Compound	Symmetry	Functional	Shear modulus [GPa]	Young's modulus [GPa]	Negative ratio of transverse to axial strain	Volumetric mass density [g/cc]	Inverse volume compressibility [GPa]	Universal anisotropy index A^U
K2NiF4-type NiPr2O4	-	r2SCAN+U	83.2	214	0.29	7.29	167	0.40
Al4Rh3	R-3m	DFT (r2SCAN)	74.0	194	0.31	6.77	173	0.24